DFT results

With r²SCAN, we obtain for rhombohedral SrRh6Ga12 in R-3m an energy above the hull (EAH) of 45 meV per atom, an E_coh per atom of 4.19 eV atom⁻¹, a total DOS at the Fermi energy of 0.26 per eV per atom, a band value of the electronic specific heat coefficient of 11.6 mJ/(mol K²) and a mass per unit volume of 8.01 g/cm³.
Calculations on rhombohedral La3Pt8Ga in R3m with r²SCAN yield an energy above the hull (EAH) of 59 meV per atom, an E_coh per atom of 6.03 eV atom⁻¹, a total DOS at the Fermi energy of 0.61 per eV per atom, a band value of the electronic specific heat coefficient of 17.3 mJ/(mol K²), a mass per unit volume of 14.41 g/cm³ and a ΔH_f (incl. SOC) of -0.996 eV atom⁻¹.
Calculations on Fe7Co in Immm with r²SCAN yield an energy above the hull (EAH) of 3 meV per atom, an E_coh per atom of 4.74 eV atom⁻¹, a total DOS at the Fermi energy of 0.58 per eV per atom, a band value of the electronic specific heat coefficient of 10.96 mJ/(mol K²) and a mass per unit volume of 8.05 g/cm³.
With r²SCAN, we obtain for Ni2RhPd in I4/mmm an energy above the hull (EAH) of 56 meV per atom, an E_coh per atom of 4.66 eV atom⁻¹, a total DOS at the Fermi energy of 1.06 per eV per atom, a band value of the electronic specific heat coefficient of 9.96 mJ/(mol K²) and a mass per unit volume of 10.72 g/cm³.
With r²SCAN+rVV10, we obtain for monoclinic La6SbAs2P3 in C2/m an energy above the hull (EAH) of 22 meV per atom, an E_coh per atom of 5.50 eV atom⁻¹, a total DOS at the Fermi energy of 0.04 per eV per atom, a band value of the electronic specific heat coefficient of 1.2 mJ/(mol K²), a mass per unit volume of 5.64 g/cm³ and a ΔH_f (incl. SOC) of -1.756 eV atom⁻¹.
Calculations on Y3Mg3CuGa2 in P-62m with r²SCAN yield an energy above the hull (EAH) of 0.0 meV per atom, an E_coh per atom of 3.49 eV atom⁻¹, a total DOS at the Fermi energy of 0.40 per eV per atom, a band value of the electronic specific heat coefficient of 8.46 mJ/(mol K²) and a mass per unit volume of 4.54 g/cm³.
With r²SCAN, we obtain for tetragonal FePd5Cu4 in P4/mmm an energy above the hull (EAH) of 14 meV per atom, an E_coh per atom of 4.22 eV atom⁻¹, a total DOS at the Fermi energy of 0.36 per eV per atom, a band value of the electronic specific heat coefficient of 8.6 mJ/(mol K²) and a mass per unit volume of 10.47 g/cm³.
With r²SCAN, we obtain for rhombohedral CuZnSeS in R3m an energy above the hull (EAH) of 82 meV per atom, an E_coh per atom of 3.22 eV atom⁻¹, a total DOS at the Fermi energy of 0.54 per eV per atom, a band value of the electronic specific heat coefficient of 5.08 mJ/(mol K²) and a mass per unit volume of 5.03 g/cm³.